Simulation summary

| compound | space group | method | result |
|---|---|---|---|
| tetragonal Hf2MnCo2Al5 | P4/mbm | r2SCAN | states at the Fermi level per eV per atom of its element (Hf 5d) 0.50; states at the Fermi level per eV per atom of its element (Mn 3d) 1.02; states at the Fermi level per eV per atom of its element (Co 3d) 0.53; states at the Fermi level per eV per atom of its element (Al 3p) 0.18 |
| Nb4W3Mo4 | C2/m | r2SCAN | states at the Fermi level per eV per atom of its element (Nb 4d) 0.40; states at the Fermi level per eV per atom of its element (W 5d) 0.34; states at the Fermi level per eV per atom of its element (Mo 4d) 0.35 |
| YNiIrGe2 | I-4m2 | r2SCAN | states at the Fermi level per eV per atom of its element (Y 4d) 0.49; states at the Fermi level per eV per atom of its element (Ni 3d) 0.34; states at the Fermi level per eV per atom of its element (Ir 5d) 0.38; states at the Fermi level per eV per atom of its element (Ge 4s) 0.027; states at the Fermi level per eV per atom of its element (Ge 4p) 0.18 |
| rhombohedral TlMn3Br8 | R-3m | r²SCAN+U+rVV10 | states at the Fermi level per eV per atom of its element (Tl 6s) 1.16; states at the Fermi level per eV per atom of its element (Tl 6p) 0.007; states at the Fermi level per eV per atom of its element (Mn 3d) 0.024; states at the Fermi level per eV per atom of its element (Br 4p) 0.22 |